{"formula": "hexagonal Ta₃MnS₆", "sg": "P6₃22, No. 182", "xc": "r²SCAN+rVV10", "total magnetic moment per formula unit [μB]": 4.33}
{"formula": "Mn2MoO5", "sg": "I41/amd", "xc": "r²SCAN+U+rVV10", "total magnetic moment per formula unit [μB]": 0.00}
{"formula": "trigonal CdO₂C₂N₂", "sg": "P3̄m1, No. 164", "xc": "rev-vdW-DF2", "total magnetic moment per formula unit [μB]": 0.00}
{"formula": "cubic CdReSr₂O₆", "sg": "Fm3̄m, No. 225", "xc": "r²SCAN+D3(BJ)", "remark": "another spin order may be lower", "total magnetic moment per formula unit [μB]": 1.0}
{"formula": "Mn2FeIr2CoGa2", "sg": "P-4m2", "xc": "r2SCAN", "remark": "another spin order may be lower", "total magnetic moment per formula unit [μB]": 11.33}
{"formula": "rhombohedral Sn₂GaNiO₆", "sg": "R3, No. 146", "xc": "HSE06", "remark": "another spin order may be lower", "total magnetic moment per formula unit [μB]": 1.6}
{"formula": "orthorhombic Ga₃Sr₂Ge", "sg": "Fmmm, No. 69", "xc": "r2SCAN", "total magnetic moment per formula unit [μB]": 0.00}
{"formula": "tetragonal NiPd₉Sb₂", "sg": "P4/mmm, No. 123", "xc": "PBEsol", "remark": "another spin order may be lower", "total magnetic moment per formula unit [μB]": 1.22}
{"formula": "CsCu2Al3O6", "sg": "P21/m", "xc": "r2SCAN", "total magnetic moment per formula unit [μB]": 0.02}
{"formula": "monoclinic C₂N₄Se₂", "sg": "C2/m, No. 12", "xc": "r²SCAN+D4", "total magnetic moment per formula unit [μB]": 0.00}
{"formula": "hexagonal Tl₄Pt₆P", "sg": "P6̄m2, No. 187", "xc": "r2SCAN", "total magnetic moment per formula unit [μB]": 0.00}
{"formula": "Ni2NbIn", "sg": "Fm-3m", "xc": "r2SCAN", "total magnetic moment per formula unit [μB]": 0.00}
{"formula": "cubic AlIr₂Mg", "sg": "Fm3̄m, No. 225", "xc": "r2SCAN", "total magnetic moment per formula unit [μB]": 0.00}
{"formula": "orthorhombic NiLi₂O₂F", "sg": "Immm, No. 71", "xc": "r²SCAN+U", "total magnetic moment per formula unit [μB]": 0.00}
{"formula": "CrPd3Au", "sg": "C2/c", "xc": "MS1", "remark": "not the ground state", "total magnetic moment per formula unit [μB]": 3.55}
{"formula": "triclinic Os₂KO₆", "sg": "P1̄, No. 2", "xc": "r2SCAN", "total magnetic moment per formula unit [μB]": 0.00}
{"formula": "Li3P", "sg": "Fm-3m", "xc": "r2SCAN", "total magnetic moment per formula unit [μB]": 0.00}
{"formula": "hexagonal Sc₃BiTe₂", "sg": "P6₃/mmc, No. 194", "xc": "r2SCAN", "total magnetic moment per formula unit [μB]": 0.00}
{"formula": "cubic Be₂Cr", "sg": "Fd3̄m, No. 227", "xc": "r2SCAN", "total magnetic moment per formula unit [μB]": 0.00}
{"formula": "stannite HgCu₂SiTe₄", "xc": "HSEsol", "total magnetic moment per formula unit [μB]": 0.00}
{"formula": "TiFePb", "sg": "Cmcm", "xc": "PBEsol", "total magnetic moment per formula unit [μB]": 0.00}
{"formula": "glaserite-type Mo₂NaK₃O₈", "sg": "P3̄m1, No. 164", "xc": "HSE06", "total magnetic moment per formula unit [μB]": 0.00}
{"formula": "Mn2Ni5Ge", "sg": "P4/mmm", "xc": "r2SCAN", "total magnetic moment per formula unit [μB]": 0.28}
{"formula": "Ti2VAu", "sg": "P42/mmc", "xc": "r²SCAN+rVV10", "total magnetic moment per formula unit [μB]": 0.00}
{"formula": "PdGaO2", "sg": "R-3m", "xc": "r²SCANh", "total magnetic moment per formula unit [μB]": 0.00}
{"formula": "double perovskite RuLa₂NaO₆", "xc": "r2SCAN", "total magnetic moment per formula unit [μB]": 0.00}
{"formula": "monoclinic Os₂Bi₅O₁₂", "sg": "C2/m, No. 12", "xc": "r2SCAN", "total magnetic moment per formula unit [μB]": 0.00}
{"formula": "triclinic TmSbO₄", "sg": "P1̄, No. 2", "xc": "r2SCAN", "remark": "4f moments left out", "total magnetic moment per formula unit [μB]": 0.00}
{"formula": "ErPdCu4", "sg": "F-43m", "xc": "PBEsol", "remark": "other calculations of this phase find no net moment", "total magnetic moment per formula unit [μB]": 2.58}
{"formula": "tetragonal InTl₂", "sg": "I4/mmm, No. 139", "xc": "r2SCAN", "total magnetic moment per formula unit [μB]": 0.00}
{"formula": "CeNi4Al", "sg": "Cmmm", "xc": "r2SCAN", "total magnetic moment per formula unit [μB]": 0.35}
{"formula": "tetragonal SnGa₄Sb₂Se", "sg": "I4̄, No. 82", "xc": "r2SCAN", "total magnetic moment per formula unit [μB]": 0.00}